Computed values

formula  symmetry  system  functional  result
tetragonal Ti1 W7  P4/mmm  (101)-oriented surface, half a plane of TiW termination above 2 W  r2SCAN meta-GGA  surface energy 3.8 J/m²
monoclinic B1 Ga7 N8  Cm  -  r2SCAN meta-GGA  11 component of the elastic stiffness tensor in Voigt notation 439 GPa; 12 component of the elastic stiffness tensor in Voigt notation 101 GPa; 13 component of the elastic stiffness tensor in Voigt notation 103 GPa; 22 component of the elastic stiffness tensor in Voigt notation 382 GPa; 23 component of the elastic stiffness tensor in Voigt notation 136 GPa; 33 component of the elastic stiffness tensor in Voigt notation 388 GPa
Li2NpBr6  P-31c  -  r2SCAN+rVV10  electron band mass 34.00 mₑ
hexagonal P1 Sb1 Zr2  P63/mmc  -  r2SCAN meta-GGA  enthalpy of formation -1.3 eV per atom
orthorhombic Ta1 Ti1 W4  Cmmm  -  r2SCAN meta-GGA  Ti 3d contribution to N(E_F) in states per eV per Ti atom 0.71; Ta 5d contribution to N(E_F) in states per eV per Ta atom 0.43; W 5d contribution to N(E_F) in states per eV per W atom 0.53
trigonal Ba3 O9 Ru2 Zn1  P-3m1  -  r2SCAN meta-GGA  298 K rms displacement ⟨u_c²⟩^(1/2) of oxygen atoms 0.082 Å; u_rms of O perpendicular to c at 298 K 0.083 Å
triclinic C6H20CuN10  P-1  -  r2SCAN+rVV10  calculated smallest direct gap 1.98 eV
B-Ta2O5  C2/c  -0.5% biaxial strain in the (001) plane  DFT (PBEsol)  strain energy 0.514 meV atom⁻¹; half-trace of the in-plane stress tensor (compression negative) -1.372 GPa
tetragonal anhydrous beryllium sulfate  I-4  -  HSE06 hybrid DFT  calculated smallest direct gap 9.35 eV
orthorhombic Ga3 Y3 Zn8  Immm  -  r2SCAN meta-GGA  CIELAB lightness L* 81; CIE a* -1; color parameter b* 5; metric chroma C*_ab 5
tetragonal Ir1 Pd4 Y5  P4/mmm  -  r2SCAN meta-GGA  Y 4d contribution to N(E_F) in states per eV per Y atom 0.55; Ir 5d contribution to N(E_F) in states per eV per Ir atom 0.74; Pd 4d contribution to N(E_F) in states per eV per Pd atom 0.16
trigonal Ge1 Pb1 Si1  P-3m1  -  HSE06 hybrid DFT  volume 26 Å^3/atom